Calculations on Pt5ScAs in P4/mmm with r2SCAN (remark: metallic, and in good metals electrons carry most of the heat) yield a Pugh's ratio B/G of 2.75, a longitudinal sound velocity of 4.38 km s⁻¹, a sound velocity v_T (shear mode) of 2.17 km s⁻¹, a Debye sound velocity v_D of 2.43 km s⁻¹, a Debye temperature θ_D of 286 K and a minimum lattice thermal conductivity of 0.76 W/m-K.

With r2SCAN, we obtain for CaMgPt2P2 in Pmc21 (remark: metallic, and in good metals electrons carry most of the heat) a Pugh's ratio B/G of 2.70, a longitudinal sound velocity of 4.58 km s⁻¹, a sound velocity v_T (shear mode) of 2.28 km s⁻¹, a Debye sound velocity v_D of 2.56 km s⁻¹, a Debye temperature θ_D of 289 K and a minimum lattice thermal conductivity of 0.73 W/m-K.

With r2SCAN, we obtain for Al3Cu2CoHf3 in P-62m (remark: metallic, and in good metals electrons carry most of the heat) a Pugh's ratio B/G of 1.86, a longitudinal sound velocity of 5.20 km s⁻¹, a sound velocity v_T (shear mode) of 2.91 km s⁻¹, a Debye sound velocity v_D of 3.24 km s⁻¹, a Debye temperature θ_D of 385 K and a minimum lattice thermal conductivity of 0.98 W/m-K.

With r2SCAN, we obtain for InY3O in P4/nmm (remark: metallic, and in good metals electrons carry most of the heat) a Pugh's ratio B/G of 2.44, a longitudinal sound velocity of 4.53 km s⁻¹, a sound velocity v_T (shear mode) of 2.33 km s⁻¹, a Debye sound velocity v_D of 2.61 km s⁻¹, a Debye temperature θ_D of 272 K and a minimum lattice thermal conductivity of 0.62 W/m-K.

Calculations on SnNi2La in Pmma with r2SCAN (remark: metallic, and in good metals electrons carry most of the heat) yield a Pugh's ratio B/G of 3.14, a longitudinal sound velocity of 3.74 km s⁻¹, a sound velocity v_T (shear mode) of 1.77 km s⁻¹, a Debye sound velocity v_D of 1.99 km s⁻¹, a Debye temperature θ_D of 219 K and a minimum lattice thermal conductivity of 0.55 W/m-K.

Calculations on PtRh2Sb in P4/mmm with r2SCAN (remark: metallic, and in good metals electrons carry most of the heat) yield a Pugh's ratio B/G of 2.49, a longitudinal sound velocity of 4.96 km s⁻¹, a sound velocity v_T (shear mode) of 2.54 km s⁻¹, a Debye sound velocity v_D of 2.84 km s⁻¹, a Debye temperature θ_D of 339 K and a minimum lattice thermal conductivity of 0.90 W/m-K.

With r2SCAN, we obtain for RhScY in Pnma (remark: metallic, and in good metals electrons carry most of the heat) a Pugh's ratio B/G of 5.00, a longitudinal sound velocity of 4.17 km s⁻¹, a sound velocity v_T (shear mode) of 1.66 km s⁻¹, a Debye sound velocity v_D of 1.88 km s⁻¹, a Debye temperature θ_D of 199 K and a minimum lattice thermal conductivity of 0.53 W/m-K.

With r2SCAN, we obtain for GaMnGd3S7 in P63 a Pugh's ratio B/G of 1.71, a longitudinal sound velocity of 4.54 km s⁻¹, a sound velocity v_T (shear mode) of 2.60 km s⁻¹, a Debye sound velocity v_D of 2.89 km s⁻¹, a Debye temperature θ_D of 311 K and a minimum lattice thermal conductivity of 0.71 W/m-K.

Calculations on ScPdLaTe3 in P21/m with r2SCAN+rVV10 (remark: metallic, and in good metals electrons carry most of the heat) yield a Pugh's ratio B/G of 2.35, a longitudinal sound velocity of 3.57 km s⁻¹, a sound velocity v_T (shear mode) of 1.86 km s⁻¹, a Debye sound velocity v_D of 2.08 km s⁻¹, a Debye temperature θ_D of 206 K and a minimum lattice thermal conductivity of 0.45 W/m-K.

With r2SCAN, we obtain for NdCuAl in P-62m (remark: metallic, and in good metals electrons carry most of the heat) a Pugh's ratio B/G of 2.21, a longitudinal sound velocity of 4.39 km s⁻¹, a sound velocity v_T (shear mode) of 2.33 km s⁻¹, a Debye sound velocity v_D of 2.60 km s⁻¹, a Debye temperature θ_D of 284 K and a minimum lattice thermal conductivity of 0.67 W/m-K.

Calculations on Nd2(HPO3)3·H2O in P21/c with r2SCAN yield a Pugh's ratio B/G of 1.94, a longitudinal sound velocity of 4.96 km s⁻¹, a sound velocity v_T (shear mode) of 2.74 km s⁻¹, a Debye sound velocity v_D of 3.06 km s⁻¹, a Debye temperature θ_D of 399 K and a minimum lattice thermal conductivity of 1.1 W/m-K.

With r2SCAN, we obtain for Ga3Ru2Sr2 in C2/m (remark: metallic, and in good metals electrons carry most of the heat) a Pugh's ratio B/G of 2.15, a longitudinal sound velocity of 4.28 km s⁻¹, a sound velocity v_T (shear mode) of 2.29 km s⁻¹, a Debye sound velocity v_D of 2.56 km s⁻¹, a Debye temperature θ_D of 274 K and a minimum lattice thermal conductivity of 0.64 W/m-K.

With r2SCAN, we obtain for Cu4Ni3 in I4/mmm (remark: metallic, and in good metals electrons carry most of the heat) a Pugh's ratio B/G of 2.54, a longitudinal sound velocity of 5.54 km s⁻¹, a sound velocity v_T (shear mode) of 2.81 km s⁻¹, a Debye sound velocity v_D of 3.15 km s⁻¹, a Debye temperature θ_D of 422 K and a minimum lattice thermal conductivity of 1.3 W/m-K.

Calculations on Ga2Ir2MgSc in P-3m1 with r2SCAN (remark: metallic, and in good metals electrons carry most of the heat) yield a Pugh's ratio B/G of 1.93, a longitudinal sound velocity of 4.42 km s⁻¹, a sound velocity v_T (shear mode) of 2.45 km s⁻¹, a Debye sound velocity v_D of 2.73 km s⁻¹, a Debye temperature θ_D of 324 K and a minimum lattice thermal conductivity of 0.82 W/m-K.

With r2SCAN, we obtain for PtPd4Nb2 in C2/m (remark: metallic, and in good metals electrons carry most of the heat) a Pugh's ratio B/G of 2.93, a longitudinal sound velocity of 5.11 km s⁻¹, a sound velocity v_T (shear mode) of 2.47 km s⁻¹, a Debye sound velocity v_D of 2.78 km s⁻¹, a Debye temperature θ_D of 331 K and a minimum lattice thermal conductivity of 0.90 W/m-K.

With r2SCAN, we obtain for SrYCuSi3 in Fmmm (remark: metallic, and in good metals electrons carry most of the heat) a Pugh's ratio B/G of 1.35, a longitudinal sound velocity of 6.15 km s⁻¹, a sound velocity v_T (shear mode) of 3.76 km s⁻¹, a Debye sound velocity v_D of 4.15 km s⁻¹, a Debye temperature θ_D of 452 K and a minimum lattice thermal conductivity of 1.0 W/m-K.

Calculations on LaMnRhGe2 in I-4m2 with r2SCAN (remark: metallic, and in good metals electrons carry most of the heat) yield a Pugh's ratio B/G of 1.76, a longitudinal sound velocity of 4.93 km s⁻¹, a sound velocity v_T (shear mode) of 2.80 km s⁻¹, a Debye sound velocity v_D of 3.12 km s⁻¹, a Debye temperature θ_D of 348 K and a minimum lattice thermal conductivity of 0.83 W/m-K.

With r2SCAN, we obtain for PdZr4C2 in Cmcm (remark: metallic, and in good metals electrons carry most of the heat) a Pugh's ratio B/G of 1.87, a longitudinal sound velocity of 6.36 km s⁻¹, a sound velocity v_T (shear mode) of 3.55 km s⁻¹, a Debye sound velocity v_D of 3.95 km s⁻¹, a Debye temperature θ_D of 463 K and a minimum lattice thermal conductivity of 1.2 W/m-K.

With r2SCAN, we obtain for BiPtPd4 in C2/m (remark: metallic, and in good metals electrons carry most of the heat) a Pugh's ratio B/G of 4.77, a longitudinal sound velocity of 3.90 km s⁻¹, a sound velocity v_T (shear mode) of 1.58 km s⁻¹, a Debye sound velocity v_D of 1.79 km s⁻¹, a Debye temperature θ_D of 209 K and a minimum lattice thermal conductivity of 0.61 W/m-K.

Calculations on Bi2Se3 in P21/m with r2SCAN+rVV10 yield a Pugh's ratio B/G of 1.64, a longitudinal sound velocity of 2.62 km s⁻¹, a sound velocity v_T (shear mode) of 1.52 km s⁻¹, a Debye sound velocity v_D of 1.68 km s⁻¹, a Debye temperature θ_D of 160 K and a minimum lattice thermal conductivity of 0.32 W/m-K. Experiment gives Bi2Se3 (R-3m) a Debye temperature of 180 K.

With r2SCAN, we obtain for BaAlSn in P-6m2 (remark: metallic, and in good metals electrons carry most of the heat) a Pugh's ratio B/G of 1.44, a longitudinal sound velocity of 4.07 km s⁻¹, a sound velocity v_T (shear mode) of 2.45 km s⁻¹, a Debye sound velocity v_D of 2.71 km s⁻¹, a Debye temperature θ_D of 252 K and a minimum lattice thermal conductivity of 0.49 W/m-K.

Calculations on CrNdGe3 in P63/mmc with r2SCAN (remark: metallic, and in good metals electrons carry most of the heat) yield a Pugh's ratio B/G of 1.58, a longitudinal sound velocity of 4.61 km s⁻¹, a sound velocity v_T (shear mode) of 2.70 km s⁻¹, a Debye sound velocity v_D of 3.00 km s⁻¹, a Debye temperature θ_D of 333 K and a minimum lattice thermal conductivity of 0.78 W/m-K.

Calculations on VNi9Zn2 in P4/mmm with r2SCAN (remark: metallic, and in good metals electrons carry most of the heat) yield a Pugh's ratio B/G of 2.14, a longitudinal sound velocity of 6.13 km s⁻¹, a sound velocity v_T (shear mode) of 3.29 km s⁻¹, a Debye sound velocity v_D of 3.68 km s⁻¹, a Debye temperature θ_D of 493 K and a minimum lattice thermal conductivity of 1.4 W/m-K.

Calculations on TiYP in P4/nmm with r2SCAN (remark: metallic, and in good metals electrons carry most of the heat) yield a Pugh's ratio B/G of 1.50, a longitudinal sound velocity of 6.38 km s⁻¹, a sound velocity v_T (shear mode) of 3.79 km s⁻¹, a Debye sound velocity v_D of 4.20 km s⁻¹, a Debye temperature θ_D of 469 K and a minimum lattice thermal conductivity of 1.1 W/m-K.

Calculations on Eu2Cu6P5 in I4/mmm with r2SCAN (remark: metallic, and in good metals electrons carry most of the heat) yield a Pugh's ratio B/G of 1.81, a longitudinal sound velocity of 5.11 km s⁻¹, a sound velocity v_T (shear mode) of 2.88 km s⁻¹, a Debye sound velocity v_D of 3.21 km s⁻¹, a Debye temperature θ_D of 384 K and a minimum lattice thermal conductivity of 0.98 W/m-K.

With r2SCAN, we obtain for Ir19Ca5P12 in P-62m (remark: metallic, and in good metals electrons carry most of the heat) a Pugh's ratio B/G of 2.81, a longitudinal sound velocity of 5.00 km s⁻¹, a sound velocity v_T (shear mode) of 2.45 km s⁻¹, a Debye sound velocity v_D of 2.76 km s⁻¹, a Debye temperature θ_D of 332 K and a minimum lattice thermal conductivity of 0.90 W/m-K.

With r2SCAN+U, we obtain for Fe4La3CaO12 in Pm (remark: metallic, and in good metals electrons carry most of the heat) a Pugh's ratio B/G of 2.15, a longitudinal sound velocity of 6.78 km s⁻¹, a sound velocity v_T (shear mode) of 3.63 km s⁻¹, a Debye sound velocity v_D of 4.05 km s⁻¹, a Debye temperature θ_D of 529 K and a minimum lattice thermal conductivity of 1.5 W/m-K.